Simulation summary

[r2SCAN meta-GGA] TaLuO₄ in I4₁/a, no. 88: unit cell volume (24 atoms) = 284.5 Å³
[r2SCAN meta-GGA] SnO₂ in Cc, no. 9: unit cell volume = 535.4 Å³, number of atoms in the cell = 24
[DFT (PBEsol)] Sr3Zn3Bi2AsH3 in R3: unit cell volume (hexagonal axes, 36 atoms) = 736.0 Å³, volume per atom = 20.44 Å³
[PET-OMat-S (machine-learned potential)] AgSn2As3 in Cc: unit cell volume = 695.7 Å³, number of atoms in the cell = 24